Simulation summary

Al₂Ir₂MnNiTi₂ (space group P4̄m2)
functional: PET-OMat-S (machine-learned potential)
ΔHf: -0.81 eV atom⁻¹

RhTi₂ (space group I4/mmm), antimony atom occupying a titanium lattice site, on 1 of 18 sublattice sites
functional: rMS-RPBEl
remark: doubtful: it includes the strain energy of another functional's geometry
ΔE_sub: -0.01 eV

Hf3Pd3Sb4 (space group I-43d)
functional: r2SCAN shifted to the HSE06 gap
589 nm absorption coefficient due to k-conserving transitions: 69 per μm
theoretical maximum power conversion efficiency of a 0.5 μm thick solar cell from direct absorption: 22.5 %

EuGeLi₂S₄ (space group I4̄2m)
functional: DFT (r2SCAN)
pressure shift rate of the highest-frequency vibrational mode: 6.8 cm-1/GPa
Grüneisen parameter of the highest-frequency mode: 0.76
γ_min for phonon modes with ω ≥ 50 cm-1: 0.03
incompressibility: 44 GPa

O₆ScTi₈ (space group P2/m), (102) surface
functional: DFT (r2SCAN)
surface energy σ: 1.53 J/m²

Ba₃O₉Te₂ (space group R3̄c)
functional: DFT (r2SCAN)
mh (∥ ab): 2.9 m0
hole mass parallel to the c-axis: 2.6 m0

BaSn (space group Cmcm)
functional: DFT (r2SCAN)
mean force-constant self-term for Ba: 47 N/m
mean force-constant self-term for Sn: 66 N/m

BaCa₃Rh (space group Imm2)
functional: DFT (r2SCAN)
ΔHf: -0.22 eV atom⁻¹

CeLi₂MgSe₄ (space group P2/m)
functional: r2SCAN + SOC
magnitude of the valence-band spin splitting: 0.00 meV
k-linear spin-splitting coefficient of the valence band: 0.00 eV Å
conduction-band spin splitting Δc: 0.00 meV
k-linear conduction-band spin-splitting coefficient: 0.00 eV Å

La4RhAsTe2 (space group P2/m)
functional: r2SCAN+rVV10
band center ε_4s − EF of occupied As states: -10.52 eV
4p orbital population per As atom (occupied states): 3.8
band center ε_4p − EF of occupied As states: -2.53 eV
5s orbital population per Te atom (occupied states): 1.6
band center ε_5s − EF of occupied Te states: -11.72 eV
5p orbital population per Te atom (occupied states): 4.5

BaIn2Ge2 (space group P-3m1)
functional: anisotropic Eliashberg theory in r2SCAN
anisotropic Eliashberg Tc with the r2SCAN functional (incl. SOC correction, if any): 0.0 K

Ca₂Ga₂O₅(010) (Ima2) covered by Ta₂N(101̄0) (P3̄1m)
functional: r2SCAN+rVV10
remark: this method failed a lab check: work of separation
work per unit area to separate the interface into two free surfaces: 2.88 J/m²

Ca3Pd4P4 (space group Pmmm)
functional: PBEsol with the coupling to phonons
Sommerfeld constant γ: 11.84 mJ/(mol K²)

CrCo2Ir (space group Cmcm)
functional: DFT (r2SCAN)
average interband dielectric loss factor ε″ over the 800–2500 nm band: 48

Al₂₄Pd₉Sc₄ (space group P1̄)
functional: DFT (r2SCAN)
Fermi-level density of states: 0.22 per eV per atom

C₅H₇N₁₁O₆ (space group P1̄), P = 1 GPa
functional: DD-r2SCANH
calculated energy gap: 4.36 eV